At the DFT (LDA) level, famatinite-type In0.25Ga0.75P (I-42m, No. 121) shows a volume of the conventional unit cell of 337.8 Å³ and a number of atoms in the cell of 16. At the MACE-MPA-0 (machine-learned potential) level, MgCd6Se5Te2 (R3m) shows a volume of the conventional unit cell (hexagonal axes, Z = 3) of 1336 Å³. According to DFT (PBEsol), AlAsGa2P2 (P3m1, No. 156) has a volume of the conventional unit cell (6 atoms) of 126.1 Å³. According to PET-OMat-S (machine-learned potential), Mo6NiS8 (R-3, No. 148) has a volume of the conventional unit cell (hexagonal axes, Z = 3) of 800.8 Å³. At the r2SCAN+rVV10 level, Ba2Lu2S5 (Cmc21) shows a volume of the conventional unit cell of 955.1 Å³ and a number of atoms in the cell of 36. At the SevenNet-l3i5+D3(BJ) (machine-learned potential) level, Ta2Mo2O11 (R-3m) shows a volume of the conventional unit cell (hexagonal axes, 45 atoms) of 716.5 Å³ and a volume per atom of 15.92 Å³. At the DFT (r2SCAN) level, BiTl4 (P-3m1, No. 164) shows a volume of the conventional unit cell (5 atoms) of 153.6 Å³. At the r2SCAN+rVV10 level, Ag2BeS2Se2Si (Pc, No. 7) shows a volume of the conventional unit cell of 326.9 Å³ and a number of atoms in the cell of 16. According to r2SCAN+rVV10, Ba2Ga2Se (R-3m) has a volume of the conventional unit cell (hexagonal axes) of 940.2 Å³ and a number of atoms in the cell of 30. According to DFT (PBEsol), Br4Cd3F2 (I4/mmm, No. 139) has a volume of the conventional unit cell (18 atoms) of 531.7 Å³. At the DFT (r2SCAN) level, WRe4OsC4 (P-6m2) shows a volume of the conventional unit cell (Z = 1) of 109.4 Å³ and a volume per atom of 10.94 Å³. According to r2SCAN+SOC, RhPt3 (Fmmm) has a volume of the conventional unit cell (16 atoms) of 238.4 Å³ and a volume per atom of 14.90 Å³.